With r²SCAN, we obtain for the (110) surface of chalcopyrite GaAlAs2 (I-42d) (ending in GaAlAs2 over GaAlAs2, from the bulk band edges) a surface EA of 3.6 eV.
Calculations on the (110) surface of La3NbO7 (C2221) (ending in O over O and 2 O, from the bulk band edges) with r²SCAN yield a surface EA of 3.0 eV.
With HSE, we obtain for the (100) surface of Ga2TeSe4 (#87) (terminated by 2 Se, with Ga2Te beneath, from the bulk band edges) a surface EA of 4.2 eV.
With r²SCAN, we obtain for the (100) surface of PtSnO4 (#109) (O-terminated, with PtSnO2 beneath, from the bulk band edges) a surface EA of 5.8 eV.
Calculations on a sheet of NbOBr2 with HSE yield an EA of 4.4 eV.
Calculations on the point defect S(I) in a sheet of strontium hydride iodide (SrHI) (sublattice concentration 1/8) with HSE (remark: doubtful) yield an EA of 5.6 eV.
Calculations on the (010) surface of Ba2FeSbS5 (#62) (Ba-terminated, with S beneath, from the bulk band edges) with r2SCAN+rVV10 yield a surface EA of 2.2 eV.
With GGA-PBEsol, we obtain for an isolated sheet of HfSn4S9Se an EA of 5.6 eV.
Calculations on the (001) surface of Sc2TiO5 (Cmcm) (15.0 Å film) with HSE yield a surface EA of 3.5 eV.
Calculations on the (010) surface of Ca2InRhO6 (#14) (O-terminated, with O and Ca beneath, from the bulk band edges) with r²SCAN yield a surface EA of 5.6 eV.
With HSE, we obtain for the (100) surface of MgAg2TiSe4 (I-4) (8.9 Å film) a surface EA of 4.5 eV.
Calculations on the (010) surface of Sm2(CN2)3 (#12) (Sm2(CN2)3-terminated, with Sm2(CN2)3 beneath, from the bulk band edges) with r²SCAN (remark: 4f levels left out) yield a surface EA of 2.7 eV.